Crystal	Space group	System	Theory	Remark	Result
ScIn(BO3)2	R-3	Si on B's site	HSE	-	ε(1-/1+) − E<sub>v</sub> 4.68 eV; E<sub>c</sub> − ε(1-/1+) 1.30 eV
Al<sub>14</sub>GaGe	Amm2	-	r²SCAN	-	absorptive part of the interband relative permittivity at 3 eV 5.9; absorptive part of the interband relative permittivity at 5 eV 1.2
Pb4S2TeSe	-	sheet	GGA-PBEsol	-	directionally averaged hole effective mass (harmonic mean) 0.231 m0; E<sub>mix</sub> (reference: Pb<sub>2</sub>SSe and Pb<sub>2</sub>STe sheets of the same type) 1.197 meV/atom
Cr<sub>3</sub>O<sub>10</sub>Sr<sub>4</sub>	I4/mmm	under biaxial strain of +0.8% in the (001) plane	GGA-PBEsol	not the ground state	net magnetic moment μ 0.35 μB per atom
augelite Al<sub>2</sub>H<sub>3</sub>O<sub>7</sub>P	-	-	r²SCAN	without LO-TO splitting	top zone-centre optical mode 3702 cm⁻¹
BaO<sub>6</sub>U<sub>2</sub>	Fm-3m	-	r2SCAN+U	-	density 7.41 g/cc
alpha-BeI<sub>2</sub>	Ibam	substitutional O impurity at the I site	r2SCAN+rVV10 with HSE06 band edges	further charges may be stable	ε(1-/0) − E<sub>v</sub> 1.85 eV; E<sub>c</sub> − ε(1-/0) 2.92 eV
KI4Br	P-1	-	r2SCAN+rVV10	-	cohesive energy E<sub>c</sub> 1.96 eV atom⁻¹; density 4.10 g/cc; formation enthalpy with spin-orbit coupling -0.582 eV atom⁻¹
AgIn2SbTe2	Cmc21	electrons	r2SCAN + SOC	The undoped crystal's own electrons and holes change the coefficient by 10 μV/K or more up to 10¹⁸ per cm³ at 600 K and up to 10¹⁹ at 900 K, and the second set's often at heavier doping and lower temperature too. Those values hang on the gap, and on giving electrons and holes the same relaxation time. r2SCAN usually makes a gap too narrow. HSE06 gives these bands a gap of 0.35 eV	thermopower at 600 K for a doping level of 1e+18 cm⁻³ -137 μV/K; thermopower at 600 K for a doping level of 1e+19 cm⁻³ -124 μV/K; thermopower at 600 K for a doping level of 1e+20 cm⁻³ -128 μV/K
CN<sub>4</sub>Ta<sub>3</sub>W<sub>2</sub>	P3m1	-	r²SCAN	-	second-order elastic constant C<sub>33</sub> 825.4 GPa; second-order elastic constant C<sub>44</sub> 218.9 GPa; Poisson's ratio from the Hill-averaged bulk and shear moduli 0.234; longitudinal sound speed in the polycrystalline material 6.725 km s⁻¹; polycrystalline transverse sound velocity 3.963 km s⁻¹; Debye characteristic temperature from elastic data 595.1 K
In<sub>2</sub>LiPt	Fm-3m	-	GGA-PBEsol	-	lowest zone-centre optic mode frequency (negative when imaginary) 112.5 cm⁻¹; electron-phonon coupling strength λ 0.523; average distance an electron travels between collisions at 300 K 11.52 nm
CK<sub>2</sub>O<sub>7</sub>PSb	P2<sub>1</sub>/m	-	r²SCAN	-	phonon cutoff frequency 1735 cm⁻¹; highest LO phonon frequency at Γ 1735 cm⁻¹; mean vibrational frequency 451 cm⁻¹; Debye temperature θ<sub>D</sub> from the average phonon frequency 865 K; maximum phonon gap 334 cm⁻¹; zero-point vibrational energy 83.8 meV/atom
PtS<sub>8</sub>Sn<sub>2</sub>V	Cm	freestanding sheet, 1 ML	r2SCAN+D3(BJ)	-	cleaving energy 0.32 J/m²
Cr<sub>2</sub>Na<sub>2</sub>NpS<sub>6</sub>	C2/m	-	r²SCAN	-	Na-site V<sub>zz</sub> -0.57 ×10²¹ V/m²; asymmetry parameter η of the Na EFG tensor 0.39; Na quadrupolar coupling magnitude 1.43 MHz; highest zero-field quadrupole resonance frequency of the Na nuclei 0.733 MHz; Cr-site V<sub>zz</sub> -0.77 ×10²¹ V/m²; asymmetry parameter η of the Cr EFG tensor 0.40
CdPdRh2O6	Cmmm	-	r²SCAN	-	mean ε2 over 800–2500 nm (interband only, no Drude term) 8.0
CoLiN	Pnma	-	HSE	-	theoretical band gap E<sub>g</sub> 1.11 eV